Simulation summary

According to r2SCAN with HSE06's shift, amorphous Si-Te-O (cation ratio Si:Te = 74:26) (remark: a learned potential made the glass) has a computed Tauc optical gap of 4.148 eV and a RI at 633 nm of 1.652.
At the r2SCAN with HSE06's shift level, amorphous ZrHfON (33.7 at.% Zr, 3.3 at.% Hf, 40.9 at.% O and 22 at.% N) (remark: a learned potential made the glass) shows a computed Tauc optical gap of 3.31 eV and a RI at 633 nm of 2.477.
At the r2SCAN with HSE06's shift level, amorphous zirconium aluminum hafnium oxide (Al/(Zr+Al+Hf) = 0.44, Hf/(Zr+Al+Hf) = 0.11) (remark: a learned potential made the glass) shows a computed Tauc optical gap of 5.25 eV and a RI at 633 nm of 2.009.
According to r2SCAN with HSE06's shift, amorphous Si oxynitride with 75% N (remark: a learned potential made the glass) has a computed Tauc optical gap of 4.72 eV and a RI at 633 nm of 1.912.
At the r2SCAN with HSE06's shift level, amorphous tantalum aluminum hafnium oxide (Al/(Ta+Al+Hf) = 0.19, Hf/(Ta+Al+Hf) = 0.17) (remark: a learned potential made the glass) shows a computed Tauc optical gap of 4.810 eV and a RI at 633 nm of 2.022.
According to r2SCAN with HSE06's shift, amorphous Ti-Si-O (cation ratio Ti:Si = 64:36) (remark: a learned potential made the glass) has a computed Tauc optical gap of 4.271 eV and a RI at 633 nm of 2.016.
At the r2SCAN with HSE06's shift level, amorphous tantalum zirconium lanthanum oxide (Zr/(Ta+Zr+La) = 0.39, La/(Ta+Zr+La) = 0.07) (remark: a learned potential made the glass) shows a computed Tauc optical gap of 4.925 eV and a RI at 633 nm of 2.132.
At the r2SCAN with HSE06's shift level, amorphous S-Ge-Se-As (30 at.% Ge, 26 at.% Se and 13 at.% As, balance S) (remark: a learned potential made the glass; this method failed a lab check: Tauc gap, between like materials) shows a computed Tauc optical gap of 1.517 eV.
At the r2SCAN with HSE06's shift level, amorphous silicon yttrium aluminum oxide (Y/(Si+Y+Al) = 0.33, Al/(Si+Y+Al) = 0.26) (remark: a learned potential made the glass) shows a computed Tauc optical gap of 6.262 eV and a RI at 633 nm of 1.726.
According to r2SCAN with HSE06's shift, amorphous Se-S-Ge (30 at.% S and 19 at.% Ge, balance Se) (remark: a learned potential made the glass; this method failed a lab check: Tauc gap, between like materials) has a computed Tauc optical gap of 1.899 eV.
According to r2SCAN with HSE06's shift, amorphous zirconium titanium bismuth oxide (Ti/(Zr+Ti+Bi) = 0.23, Bi/(Zr+Ti+Bi) = 0.18) (remark: a learned potential made the glass) has a computed Tauc optical gap of 4.11 eV and a RI at 633 nm of 2.293.
At the r2SCAN with HSE06's shift level, amorphous tantalum lanthanum oxide (La/(Ta+La) = 0.31) (remark: a learned potential made the glass) shows a computed Tauc optical gap of 4.932 eV and a RI at 633 nm of 2.054.
According to r2SCAN with HSE06's shift, amorphous silicon barium oxide (Si0.83Ba0.17O1.83) (remark: a learned potential made the glass) has a computed Tauc optical gap of 6.356 eV and a RI at 633 nm of 1.538.
According to r2SCAN with HSE06's shift, amorphous hafnium aluminum lanthanum oxide (Hf0.84Al0.1La0.06O1.92) (remark: a learned potential made the glass) has a computed Tauc optical gap of 5.454 eV and a RI at 633 nm of 2.085.
At the r2SCAN with HSE06's shift level, amorphous Ge-Se-Te (32 at.% Se and 20 at.% Te, balance Ge) (remark: a learned potential made the glass; this method failed a lab check: Tauc gap, between like materials) shows a computed Tauc optical gap of 0.627 eV.